DFT results

Calculations on WBe4O7 (space group F-43m) (temperature: 300) with HSE06 yield a lattice thermal cond. κ_latt ∥ c (T = 300 K, HSE06, Boltzmann eq.) of 40.30 W m⁻¹ K⁻¹.